DFT results

Q: What does r2SCAN give for Sc2TaBiO8 (space group I-4)?
A: The cell volume is 272.6 Å³ and the number of atoms in the cell is 24.